formula, space group, case, theory, number of unpaired electrons (q = +1), number of unpaired electrons (q = 0), number of unpaired electrons (q = -1)
Mg2SnGeP4, I-4, P vacancy defect (Vac_{P}), r2SCAN with HSE06 band edges, 0.00, 1, 0.00